Calculations on ScGeH (Cmcm) with isotropic Eliashberg theory in r2SCAN yield a superconducting critical temperature T_c (isotropic Migdal–Eliashberg, r2SCAN) of 0.5 K.